r²SCAN predicts that Hf8Mo (space group I4/mmm) has a unit-cell volume of 386.4 Å³ and a number of atoms in the cell of 18.
r²SCAN predicts that Pd2NiRu5 (space group I4/mmm) has a unit-cell volume of 216.1 Å³, a number of formula units Z of 2 and a volume per atom of 13.51 Å³.
PBEsol predicts that YLaAl2O6 (space group R3) has a unit-cell volume (hexagonal axes, 30 atoms) of 350.7 Å³ and a volume per atom of 11.69 Å³.
r²SCAN predicts that Hf2TiNbN4 (space group R3m) has a unit-cell volume (hexagonal axes) of 261.8 Å³ and a number of atoms in the cell of 24.
PBEsol predicts that SiGe (space group P63mc) has a unit-cell volume of 339.8 Å³ and a number of atoms in the cell of 16.
r²SCAN predicts that LaCoZn3 (space group Pm-3m) has a unit-cell volume of 96.59 Å³ and a number of formula units Z of 1.
r²SCAN gives sodium bismuth sulfide (space group R-3m) a unit-cell volume (hexagonal axes, Z = 3) of 286.8 Å³.
PET-OMat-S+D3(BJ) (machine-learned potential) gives SrCoAsO6 (space group P312) a unit-cell volume of 112.8 Å³, a number of atoms in the cell of 9 and a volume per atom of 12.53 Å³.